Calculated properties

boron oxide (Aea2), temperature: 300; r2SCAN meta-GGA; lattice thermal conductivity in its best direction at 300 K by the Boltzmann equation in r2SCAN 63.67 W/(m K); mean lattice thermal conductivity with one isotope of each element at 300 K by the Boltzmann equation in r2SCAN 61.46 W/(m K); share of the heat-carrying phonons' scattering that is by four-phonon collisions at 300 K by the Boltzmann equation in r2SCAN 11.0 %; free path beyond which half of the heat is carried at 300 K by the Boltzmann equation in r2SCAN 150.1 nm; lattice thermal conductivity along a at 300 K by the Boltzmann equation in r2SCAN 55.00 W/(m K); lattice thermal conductivity along b at 300 K by the Boltzmann equation in r2SCAN 62.83 W/(m K) [expt.: B2O3 (amorphous): thermal conductivity 0.58 W/(m K) (300 K)]
RuSn (P213); r2SCAN meta-GGA; lattice thermal conductivity in its best direction at 300 K by the Boltzmann equation in r2SCAN 5.02 W/(m K)
Na6LaSb3 (R-3m); r2SCAN meta-GGA; lattice thermal conductivity in its best direction at 300 K by the Boltzmann equation in r2SCAN 0.81 W/(m K)
Au3InO6 (C2/m), temperature: 300; r2SCAN meta-GGA; lattice thermal conductivity in its best direction at 300 K by the Boltzmann equation in r2SCAN 6.97 W/(m K); mean lattice thermal conductivity with one isotope of each element at 300 K by the Boltzmann equation in r2SCAN 5.09 W/(m K); share of the heat-carrying phonons' scattering that is by four-phonon collisions at 300 K by the Boltzmann equation in r2SCAN 12.6 %; free path beyond which half of the heat is carried at 300 K by the Boltzmann equation in r2SCAN 19.2 nm; lattice thermal conductivity along a at 300 K by the Boltzmann equation in r2SCAN 5.51 W/(m K); lattice thermal conductivity along b at 300 K by the Boltzmann equation in r2SCAN 6.28 W/(m K)
chalcopyrite MgSnSb2; r2SCAN+rVV10; lattice thermal conductivity in its best direction at 300 K by the Boltzmann equation in r2SCAN 8.02 W/(m K)
Cd5TeS4 (I-4m2); r2SCAN meta-GGA; lattice thermal conductivity in its best direction at 300 K by the Boltzmann equation in r2SCAN 5.06 W/(m K); mean lattice thermal conductivity with one isotope of each element at 300 K by the Boltzmann equation in r2SCAN 4.50 W/(m K); share of the heat-carrying phonons' scattering that is by four-phonon collisions at 300 K by the Boltzmann equation in r2SCAN 26.8 %; free path beyond which half of the heat is carried at 300 K by the Boltzmann equation in r2SCAN 50.2 nm; lattice thermal conductivity along a at 300 K by the Boltzmann equation in r2SCAN 5.06 W/(m K); lattice thermal conductivity along b at 300 K by the Boltzmann equation in r2SCAN 5.06 W/(m K)
ZnBe2Te3 (Imm2), temperature: 300; r2SCAN+rVV10; lattice thermal conductivity in its best direction at 300 K by the Boltzmann equation in r2SCAN 25.03 W/(m K); mean lattice thermal conductivity with one isotope of each element at 300 K by the Boltzmann equation in r2SCAN 23.73 W/(m K); share of the heat-carrying phonons' scattering that is by four-phonon collisions at 300 K by the Boltzmann equation in r2SCAN 8.4 %; free path beyond which half of the heat is carried at 300 K by the Boltzmann equation in r2SCAN 159.9 nm; lattice thermal conductivity along a at 300 K by the Boltzmann equation in r2SCAN 18.97 W/(m K); lattice thermal conductivity along b at 300 K by the Boltzmann equation in r2SCAN 25.03 W/(m K)
orthorhombic zinc germanium nitride, temperature: 300; r2SCAN meta-GGA; lattice thermal conductivity in its best direction at 300 K by the Boltzmann equation in r2SCAN 66.59 W/(m K); mean lattice thermal conductivity with one isotope of each element at 300 K by the Boltzmann equation in r2SCAN 68.52 W/(m K); share of the heat-carrying phonons' scattering that is by four-phonon collisions at 300 K by the Boltzmann equation in r2SCAN 3.7 %; free path beyond which half of the heat is carried at 300 K by the Boltzmann equation in r2SCAN 465.0 nm; lattice thermal conductivity along a at 300 K by the Boltzmann equation in r2SCAN 60.06 W/(m K); lattice thermal conductivity along b at 300 K by the Boltzmann equation in r2SCAN 63.89 W/(m K)
Ca3(BO3)As (P63/mmc); r2SCAN meta-GGA; lattice thermal conductivity in its best direction at 300 K by the Boltzmann equation in r2SCAN 3.38 W/(m K)
chalcopyrite lithium indium diselenide (I-42d); r2SCAN meta-GGA; lattice thermal conductivity in its best direction at 300 K by the Boltzmann equation in r2SCAN 8.52 W/(m K)
Al2GeSe (I-42d); r2SCAN+rVV10; lattice thermal conductivity in its best direction at 300 K by the Boltzmann equation in r2SCAN 24.37 W/(m K)
chalcopyrite silver indium sulfide (I-42d); r2SCAN meta-GGA; lattice thermal conductivity in its best direction at 300 K by the Boltzmann equation in r2SCAN 0.98 W/(m K)